DFT results

crystal & space group & method & result \\
\hline
W3Fe3Ge2 & Pmmm & GGA-PBE & unit cell volume (8 atoms) 111.9 Å³ \\
MgMoF8 & P21 & r²SCAN+rVV10 & unit cell volume 1070 Å³; number of atoms in the cell 80 \\
BaPt & R-3m & r²SCAN & unit cell volume (hexagonal axes) 459.5 Å³; number of formula units Z 6 \\
PbHgSe2 & C2/m & r²SCAN & unit cell volume 423.7 Å³; number of atoms in the cell 16 \\
RbK2Cl3 & Immm & PET-OMAD-S (machine-learned potential) & unit cell volume 383.3 Å³; number of formula units Z 2 \\
Zn2GeS4 & I-4 & HSE06 & unit cell volume 294.4 Å³; number of atoms in the cell 14 \\
ordered In0.25Al0.75P0.75As0.25 & Cm & HSE06 & unit cell volume 356.7 Å³; number of atoms in the cell 16; volume per atom 22.29 Å³ \\
Ru4GeSn & P-6 & PET-OMat-S (machine-learned potential) & unit cell volume 284.2 Å³; number of formula units Z 3; volume per atom 15.79 Å³ \\